Calculated properties

compound	space group	theory	remark	result
Ti2Nb3Ru5	C2/m	SevenNet-l3i5 (machine-learned potential)	-	unit cell volume (20 atoms) 310.5 Å³
LiCl·H2O	Cmcm, orthorhombic	r2SCAN+rVV10	-	unit cell volume (Z = 4) 255.4 Å³
SiTe2	P63mc	r2SCAN+rVV10	-	unit cell volume (Z = 2) 166.9 Å³
SiO2	P21/c, monoclinic	rigid-ion Morse (force field)	doubtful	unit cell volume 619.7 Å³; number of atoms in the cell 48
ScGaN2	P4/mmm, tetragonal	r²SCAN	-	unit cell volume 42.15 Å³; number of atoms in the cell 4; volume per atom 10.54 Å³
TlThSe	P4/nmm, tetragonal	r²SCAN	-	unit cell volume (6 atoms) 162.9 Å³
tetragonal AgInS2	-	r²SCAN	-	unit cell volume (16 atoms) 393.9 Å³
rocksalt HgO	-	revPBE	-	unit cell volume (Z = 4) 121.7 Å³